Calculated properties

We ran r2SCAN on CaMg2Ga2N4 (Cm, No. 8) and found that its rms displacement along one axis at 0 K (Ca) is 0.051 Å, its rms displacement along one axis at 0 K (Mg) is 0.049 Å, its rms displacement along one axis at 0 K (Ga) is 0.036 Å and its rms displacement along one axis at 0 K (N) is 0.054 Å.

We ran r2SCAN on Zn2GeSiN4 (I-4) and found that its rms displacement along one axis at 0 K (Zn) is 0.039 Å, its rms displacement along one axis at 0 K (Ge) is 0.032 Å, its rms displacement along one axis at 0 K (Si) is 0.038 Å and its rms displacement along one axis at 0 K (N) is 0.048 Å.

When wolframite-type gallium niobate is calculated with r2SCAN, the rms displacement along one axis at 0 K (Ga) is 0.037 Å, the rms displacement along one axis at 0 K (Nb) is 0.032 Å and the rms displacement along one axis at 0 K (O) is 0.053 Å.

We ran r2SCAN+U on MnHf(AsO4)2 (I-4m2) and found that its rms displacement along one axis at 0 K (Mn) is 0.043 Å, its rms displacement along one axis at 0 K (Hf) is 0.027 Å, its rms displacement along one axis at 0 K (As) is 0.033 Å and its rms displacement along one axis at 0 K (O) is 0.058 Å.

When perovskite InCrO3 is calculated with r2SCAN+U, the rms displacement along one axis at 0 K (In) is 0.034 Å, the rms displacement along one axis at 0 K (Cr) is 0.035 Å and the rms displacement along one axis at 0 K (O) is 0.054 Å.

We ran r2SCAN on Mo6Co7 (R-3m, No. 166) and found that its rms displacement along one axis at 0 K (Mo) is 0.036 Å and its rms displacement along one axis at 0 K (Co) is 0.039 Å.

We ran r2SCAN on KNaS (Pnma, No. 62) and found that its rms displacement along one axis at 0 K (K) is 0.065 Å, its rms displacement along one axis at 0 K (Na) is 0.070 Å and its rms displacement along one axis at 0 K (S) is 0.059 Å.

When MgGaF5 (C2221, No. 20) is calculated with r2SCAN, the rms displacement along one axis at 0 K (Mg) is 0.050 Å, the rms displacement along one axis at 0 K (Ga) is 0.038 Å and the rms displacement along one axis at 0 K (F) is 0.059 Å.